Computed values

compound  space group  theory  remark  result
Mg1 Mn1 Se2  P4̄m2, no. 115  r2SCAN  -  total magnetic moment 0.00 μB/formula unit
Lu1 V1  R3̄m, no. 166  PBEsol  not the ground state  magnetic moment 1.83 μB per formula unit
Ca7 F16 Sc1  Fm3̄m, no. 225  r2SCAN  the magnetic order is undecided  net moment 1.00 μB/formula unit
Li2 Lu1 O4 Sc1  P2₁/m, no. 11  r2SCAN  -  magnetic moment per formula unit 0.00 μB
La1 Mn1 O7 Si2  Cmme, no. 67  r2SCAN  -  magnetic moment 0.00 μB per formula unit
VTcOF₅·4H₂O  P2₁, no. 4  r²SCAN+U+rVV10  the magnetic order is undecided  total magnetic moment per formula unit 1.0 μB
Ta14S29  P1  r²SCAN+rVV10  the magnetic order is undecided  total magnetic moment per formula unit 0.67 μB
Cd16 Ge15 N32 Pb1  P1, no. 1  r²SCANh  -  magnetic moment per formula unit 0.00 μB